DFT results

Task: estimate the r2SCAN meta-GGA result for monoclinic Cr5Te8 in C2/m.
Answer: total magnetic moment 14.46 μB/formula unit

Q: What does MS1 give for NaMoTl2F6 in Fm-3m?
A: The total magnetic moment is 3.0 μB/formula unit.

Q: What does r2SCAN+rVV10 give for 2H-AlP?
A: The magnetic moment is 0.00 μB per formula unit.

Task: estimate the r2SCAN meta-GGA result for Be3SiV2 in Cmcm.
Answer: total spin moment 0.00 μB per formula unit